GaRe₂O₆ in P-31m
functional: r²SCAN
ρ_calc: 9.72 g/cm³
E_hull (compound itself excluded from the hull): 104 meV/atom
atomisation energy per atom: 5.58 eV/atom
DOS(E_F): 0.53 per eV per atom

SrY3HfN5 in P21/m
functional: r2SCAN+rVV10
ρ_calc: 6.95 g/cm³
E_hull (compound itself excluded from the hull): 11 meV/atom
atomisation energy per atom: 6.45 eV/atom

Mg₂Cu₃Zn in R-3m
functional: r²SCAN
ρ_calc: 5.84 g/cm³
E_hull (compound itself excluded from the hull): -6 meV/atom
atomisation energy per atom: 2.94 eV/atom
DOS(E_F): 0.36 per eV per atom

Ge₀.₂₃As₀.₀₉Se₀.₆₈ glass
functional: r2SCAN+rVV10
remark: a learned potential made the glass
density d: 4.17 g/cm³

Hf₀.₃₁Al₀.₃Ti₀.₂₁Y₀.₁₈O₁.₇₆ glass
functional: r2SCAN+rVV10
remark: a learned potential made the glass
density d: 5.97 g/cm³

Hf₂GaB₆ in P6/mmm
functional: r²SCAN
ρ_calc: 9.299 g/cm³
average distance from each atom to its closest neighbor: 2.018 Å
a: 5.349 Å
lattice constant c: 3.543 Å
average distance from the Ga site to its 12 nearest neighbors: 2.518 Å

perovskite KMgF3 in Pm-3m
functional: r²SCAN
ρ_calc: 3.17 g/cm³
E_hull (compound itself excluded from the hull): -24 meV/atom
atomisation energy per atom: 4.62 eV/atom
measured: density 3.15 g/cm³ (perovskite, single crystal, 293 K, bulk density)

Si₃PF in Cmc2₁
functional: r2SCAN+rVV10
ρ_calc: 2.33 g/cm³
E_hull (compound itself excluded from the hull): 96 meV/atom
atomisation energy per atom: 4.60 eV/atom

Cu₃Si in Fm-3m
functional: r²SCAN
ρ_calc: 7.77 g/cm³

Si₂Te₃ in C2/m
functional: r²SCAN
ρ_calc: 3.94 g/cm³
E_hull (compound itself excluded from the hull): 27 meV/atom
atomisation energy per atom: 3.33 eV/atom
measured: Si2Te3 (P-31c): density 4.39 g/cm³

(BF₃)(PF₃) in P2₁/m
functional: r2SCAN+rVV10
ρ_calc: 2.24 g/cm³
E_hull (compound itself excluded from the hull): 30 meV/atom
atomisation energy per atom: 4.65 eV/atom

MgC₂ in P4₂/mnm
functional: r²SCAN
ρ_calc: 2.10 g/cm³
E_hull (compound itself excluded from the hull): 310 meV/atom
atomisation energy per atom: 5.34 eV/atom
measured: density 2.1 g/cm³ (tetragonal)